First-principles data

## Cs2Te3 in No. 71
r²SCAN+rVV10 results
net magnetic moment: 0.00 μB per formula unit

## Hf3CeO8 in No. 2
HSE results
net magnetic moment: 0.00 μB per formula unit

## Y4O4NF in No. 164
r²SCAN+rVV10 results
net magnetic moment: 0.00 μB per formula unit

## Cu2PtCo2 in No. 71
optPBE-vdW results
remark: another spin order may be lower
net magnetic moment: 3.36 μB per formula unit

## Co2MgF6 in No. 162
vdW-DF-cx results
remark: another spin order may be lower
net magnetic moment: 6.00 μB per formula unit

## AlAsO4 in P3121
r²SCAN results
net magnetic moment: 0.00 μB per formula unit

## CuTlCsCl6 in No. 5
r²SCAN+U+rVV10 results
net magnetic moment: 1.00 μB per formula unit

## Zr18V2O41 in P-1
r²SCAN+U results
net magnetic moment: 0.00 μB per formula unit

## UPaNa2Se4 in No. 10
r²SCAN+rVV10 results
net magnetic moment: 0.00 μB per formula unit

## Sr2CuO2F2 in I4/mmm
HSE results
net magnetic moment: 0.00 μB per formula unit

## YMnCoGe2 in I-4m2
MGGAC results
remark: other calculations of this phase find no net moment
net magnetic moment: 4.26 μB per formula unit

## HgCu2S2 in No. 115
r²SCAN results
net magnetic moment: 0.00 μB per formula unit

## CuNiCo in No. 156
GGA-PBE results
remark: other calculations of this phase find no net moment
net magnetic moment: 2.08 μB per formula unit

## KYS2 in R-3m
GGA-PBE results
net magnetic moment: 0.00 μB per formula unit

## AlZnPtLi in No. 216
r²SCAN results
net magnetic moment: 0.00 μB per formula unit

## Ti5AlGeSi8 in Amm2
r²SCAN results
net magnetic moment: 0.00 μB per formula unit